First-principles data

According to HSE06, Be4CdTe5 (P3m1) has a unit cell volume of 492.2 Å³, a number of atoms in the cell of 20 and a volume per atom of 24.61 Å³.

According to EAM (force field), the Pd-Ni compound Pd<sub>5</sub>Ni (C2/m, monoclinic) has a volume of the unit cell of 171.1 Å³, a number of formula units Z of 2 and a volume per atom of 14.25 Å³.